δ′-niobium nitride (No. 194) / PET-OMAD-S (machine-learned potential) / volume of the unit cell: 41.80 Å³ / number of atoms in the cell: 4
hexagonal PdNiP (No. 189) / GGA-PBEsol / unit cell volume (9 atoms): 110.2 Å³ / volume per atom: 12.24 Å³
rhombohedral HfMoFe2Sb2 (No. 160) / GGA-PBEsol / cell volume V (hexagonal axes, 18 atoms): 308.8 Å³
cubic Mg2Bi (No. 225) / MACE-MPA-0 (machine-learned potential) / volume of the conventional unit cell (Z = 4): 364.8 Å³ / volume per atom: 30.40 Å³
Sr4Ni3C5 (C2/m) / r²SCAN / unit cell volume (24 atoms): 424.8 Å³
CaLaPtCu (P3m1) / DFT-LDA / unit cell volume: 94.53 Å³ / number of formula units Z: 1
tetragonal MgSc3Fe2 (No. 123) / GGA-PBEsol / unit cell volume (Z = 1): 103.9 Å³ / volume per atom: 17.32 Å³
orthorhombic Os2B3 (No. 44) / r²SCAN / volume of the unit cell (10 atoms): 94.10 Å³ / volume per atom: 9.410 Å³
aluminate sodalite Ca4Al6O12S / r2SCAN+rVV10 / conventional cell volume (46 atoms): 729.6 Å³
cubic CaVO3 (No. 221) / GGA-PBEsol / unit cell volume: 52.93 Å³ / number of formula units Z: 1
tetragonal Li4SiSe4 (No. 121) / r²SCAN / volume of the conventional unit cell (18 atoms): 408.1 Å³ / volume per atom: 22.67 Å³
α-PbO2-type titanium dioxide / DFT-LDA / conventional cell volume (Z = 4): 119.1 Å³ / volume per atom: 9.923 Å³
SrCu4P3 (P4/mmm) / r²SCAN / cell volume V: 122.6 Å³ / number of formula units Z: 1
monoclinic Ta2InSe2S2 (No. 8) / PET-OMat-S (machine-learned potential) / unit cell volume: 664.4 Å³ / number of atoms in the cell: 28 / volume per atom: 23.73 Å³
YScO3 (Pmn21) / MACE-MPA-0+D3(BJ) (machine-learned potential) / conventional cell volume (Z = 4): 234.2 Å³
trigonal SrMg2MnH8 (No. 164) / r²SCAN / unit-cell volume: 117.4 Å³ / number of atoms in the cell: 12
tetragonal Pt9AlSn2 (No. 123) / MACE-MPA-0 (machine-learned potential) / cell volume V (12 atoms): 194.0 Å³ / volume per atom: 16.17 Å³
cubic Mg3WO6 (No. 206) / r²SCAN / unit cell volume (Z = 8): 856.8 Å³
BaAg8 (P4/mbm) / r²SCAN / unit cell volume: 807.8 Å³ / number of atoms in the cell: 36
stibnite-type bismuth sulfide / r2SCAN0 / unit cell volume (Z = 4): 519.6 Å³ / volume per atom: 25.98 Å³
Zr2Al (I4/mmm) / GGA-PBE / volume of the conventional unit cell (6 atoms): 124.7 Å³ / volume per atom: 20.79 Å³
hexagonal LaRh3Al2 (No. 191) / r²SCAN / unit cell volume: 104.5 Å³ / number of atoms in the cell: 6 / volume per atom: 17.42 Å³
tetragonal EuPtGe3 (No. 107) / GGA-PBEsol / unit cell volume: 196.0 Å³ / number of atoms in the cell: 10
tetragonal Ru4FeAl5 (No. 123) / GGA-PBEsol / volume of the conventional unit cell: 128.9 Å³ / number of atoms in the cell: 10 / volume per atom: 12.89 Å³